| Compound | Symmetry | Functional | Remark | Result |
|---|---|---|---|---|
| GdNiGa4 | Cmcm | r²SCAN | - | magnetic moment per formula unit 0.00 μB |
| Sr4FePtO8 | Cmmm | HSE | other calculations of this phase find no net moment | net moment per formula unit 4.00 μB |
| MnAu12Al6 | R-3 | r²SCAN | - | total magnetic moment 4.52 μB per formula unit |
| Mg2MnF6 | P42/mnm | r²SCAN+U+rVV10 | the magnetic order is undecided | total magnetic moment 5.00 μB per formula unit |
| SrLaAlTiO6 | R3 | r²SCAN+U | - | total magnetic moment 0.00 μB per formula unit |
| Sc₃Si₂ | P4/mbm, No. 127 | r²SCAN | the magnetic order is undecided | net magnetic moment 0.6 μB per formula unit |
| VCrCN | P4/mmm, No. 123 | GGA-PBE | doubtful; another spin order may be lower | net magnetic moment 1.12 μB/formula unit |
| skutterudite iridium triantimonide | - | r²SCAN | - | net moment 0.00 μB/formula unit |